Calculated properties

We ran Boltzmann equation in r2SCAN+U on CuBeCoO3 (space group R3m) (temperature: 300) and found that its average lattice thermal conductivity at room temperature (r2SCAN+U) is 100.9 W/(m·K), its lowest directional κ_L at room temperature (r2SCAN+U, phonon BTE) is 72.26 W/(m·K), its lattice thermal conductivity anisotropy κ_max/κ_min at room temperature (r2SCAN+U, BTE) is 1.59, its mean phonon Γ/ω at room temperature (r2SCAN+U BTE) is 0.77 % and its relative contribution of phonon coherences to the lattice thermal conductivity at room temperature (BTE, r2SCAN+U) is 0.07 %.
When KTi(HPO4)(PO4) (space group #7) (temperature: 300) is calculated with Boltzmann equation in r2SCAN+U, the average lattice thermal conductivity at room temperature (r2SCAN+U) is 1.08 W/(m·K), the lowest directional κ_L at room temperature (r2SCAN+U, phonon BTE) is 0.70 W/(m·K), the lattice thermal conductivity anisotropy κ_max/κ_min at room temperature (r2SCAN+U, BTE) is 2.32, the mean phonon Γ/ω at room temperature (r2SCAN+U BTE) is 6.90 % and the relative contribution of phonon coherences to the lattice thermal conductivity at room temperature (BTE, r2SCAN+U) is 52.00 %.